Within r2SCAN with spin–orbit coupling, Fe2Mn2Ti2GeSi (P-4m2) is found to have a spin-only magnetisation of 1.01 T.
Within r2SCAN with spin–orbit coupling, MnNi15Sn4 (P4/mmm) is found to have a spin-only magnetisation of 0.33 T.
Within r2SCAN with spin–orbit coupling, VF3 (C2/c) is found to have a spin-only magnetisation of 0.46 T.
Fe8Nb3Zr (R3m) was studied in r2SCAN with spin–orbit coupling, where its spin-only magnetisation equals 1.16 T.
Within r2SCAN with spin–orbit coupling, Fe8ZrSc3 (R3m) is found to have a spin-only magnetisation of 0.90 T.
Within r2SCAN with spin–orbit coupling, V5MnO12 (C2) is found to have a spin-only magnetisation of 0.38 T.
Ti2MoCo6Ni3 (R3m) was studied in r2SCAN with spin–orbit coupling, where its spin-only magnetisation equals 0.33 T.
CoIr5Al6 (Cmmm) was studied in r2SCAN with spin–orbit coupling, where its spin-only magnetisation equals 0.06 T.
Co5Fe2Si (Pbam) was studied in r2SCAN with spin–orbit coupling, where its spin-only magnetisation equals 1.75 T.
Within r2SCAN with spin–orbit coupling, Cu5Pd6Co (Immm) is found to have a spin-only magnetisation of 0.21 T.
Within r2SCAN with spin–orbit coupling, Au2Pd3Mn3 (Cmmm) is found to have a spin-only magnetisation of 0.47 T.
Within r2SCAN with spin–orbit coupling, ZnRu2Zr (P4/mmm) is found to have a spin-only magnetisation of 0.09 T.
Within r2SCAN with spin–orbit coupling, Sc2AlCrS6 (R3) is found to have a spin-only magnetisation of 0.18 T.
Within r2SCAN with spin–orbit coupling, Co8Cu (I4/mmm) is found to have a spin-only magnetisation of 1.76 T.
V3TiLi3O8 (C2/m) was studied in r2SCAN with spin–orbit coupling, where its spin-only magnetisation equals 0.16 T.
Within r2SCAN with spin–orbit coupling, V2HfMnO6 (P1) is found to have a spin-only magnetisation of 0.11 T.